Simulation summary

1. Cs5K3BaTi2O9 (space group P-1): DFT (r2SCAN) formation energy -2.25 eV/atom
2. LaTaON2 (space group Fmmm): DFT (r2SCAN) formation energy -2.20 eV/atom
3. RbBBr4 (space group Cmcm): r2SCAN+rVV10 formation energy -1.06 eV/atom
4. Ga2Sn (space group I4/mmm): DFT (r2SCAN) formation energy 0.20 eV/atom
5. La2NiAs (space group Cmcm): r2SCAN+rVV10 formation energy -0.96 eV/atom
6. CdC2O2N2H6I2 (space group P-1): r2SCAN+rVV10 formation energy -0.60 eV/atom
7. disodium peroxide (space group P-62m): PET-OMATPES (a learned potential that was trained on r2SCAN), at its own relaxed structure and not DFT's formation energy -1.22 eV/atom; vs lab value: formation enthalpy -504.6 kJ/mol (298 K)
8. Zn2FeSbO6 (space group R3): hybrid DFT (HSE06) formation energy -1.53 eV/atom
9. LiBa4Ta3O12 (space group Im-3m): DFT-PBEsol formation energy -3.05 eV/atom
10. Bi2S2Te (space group C2/m): DFT-PBEsol (remark: doubtful: it includes the strain energy of another functional's geometry) formation energy -0.27 eV/atom
11. cubic sodium chlorate: PBE+D3 formation energy -0.75 eV/atom; vs lab value: formation enthalpy -365.8 kJ/mol (298 K)
12. Li4MnI6F (space group F-43m): r2SCAN+U+rVV10 formation energy -1.29 eV/atom
13. Ag2CdZn3Ga2S8 (space group P1): DFT (r2SCAN) formation energy -0.78 eV/atom
14. BeSnSb2 (space group I-42d): rev-vdW-DF2 formation energy 0.03 eV/atom
15. Y2FeIn8 (space group P4/mmm): DFT (r2SCAN) formation energy -0.36 eV/atom
16. Cs3AcV2O8 (space group P-3m1): DFT (r2SCAN) formation energy -2.77 eV/atom
17. CaY2Cu (space group P4/mmm): DFT-PBEsol formation energy -0.04 eV/atom
18. MgIn (space group C2/m): PET-OMat-S (machine-learned potential) formation energy -0.09 eV/atom
19. Au2ZnSiS4 (space group I-42m): WC formation energy -0.33 eV/atom
20. La2V2N5 (space group P1): DFT (r2SCAN) formation energy -1.44 eV/atom
21. lithium azide (space group R-3m): RPA@r2SCAN formation energy 0.01 eV/atom; vs lab value: LiN3 (C2/m): formation enthalpy 10.8 kJ/mol (298 K)
22. LuH2I (space group R-3m): optPBE-vdW formation energy -0.97 eV/atom
23. Hf2CoSn2 (space group C2/m): DFT (r2SCAN) formation energy -0.30 eV/atom
24. ZrVRu2 (space group P4/mmm): optB88-vdW formation energy -0.38 eV/atom